Computed values

[r2SCAN meta-GGA] La8Ti8WTcSb6O48 (P312): conventional cell volume (72 atoms) = 977.8 Å³, volume per atom = 13.58 Å³
[PBE+U] CrMoCl4F2 (P4/m): unit-cell volume = 175.9 Å³, number of formula units Z = 1, volume per atom = 21.99 Å³